When Al₃CuSc₂ in Pmm2 is calculated with r²SCAN, the CIELAB lightness L* is 75, the colour parameter a* is 4, the CIELAB b* is 6 and the C*ab is 7.

We ran r²SCAN on P₂S₃SeY₆ in C2/m and found that its CIELAB lightness L* is 51, its colour parameter a* is 51, its CIELAB b* is 12 and its C*ab is 52.

We ran r²SCAN on Au (gold) in I4/mmm and found that its CIELAB lightness L* is 82, its colour parameter a* is 9, its CIELAB b* is 9 and its C*ab is 13.

When AuCu₅Ga₂ in I4/mmm is calculated with r²SCAN, the CIELAB lightness L* is 86, the colour parameter a* is -4, the CIELAB b* is 8 and the C*ab is 9.